RbLiSc2O4 [R3m] by r2SCAN -> unit cell volume (hexagonal axes) 307.9 Å³, number of formula units Z 3, volume per atom 12.83 Å³
BaSr2CaSe2S2 [P2/m] by optB88-vdW -> volume of the conventional unit cell 238.0 Å³, number of formula units Z 1
CsLaSe2 [R-3m] by r2SCAN-L -> unit cell volume (hexagonal axes) 432.6 Å³, number of formula units Z 3, volume per atom 36.05 Å³
monoclinic AlNbO4 by r2SCAN -> conventional cell volume (Z = 4) 282.2 Å³, volume per atom 11.76 Å³
VSe [Cmcm] by SevenNet-l3i5 (machine-learned potential) (remark: doubtful: it relaxed to a cell whose proportions differ from the given one's by over 8%) -> conventional cell volume (8 atoms) 142.0 Å³
Ag2HgSbTe4 [I-42m] by r2SCAN+SOC -> conventional cell volume 555.8 Å³, number of atoms in the cell 16
Sc3SnO [Pm-3m] by PBE -> unit cell volume (Z = 1) 88.25 Å³
Li3NbSe4 [Pna21] by r2SCAN+rVV10 -> volume of the unit cell 780.8 Å³, number of atoms in the cell 32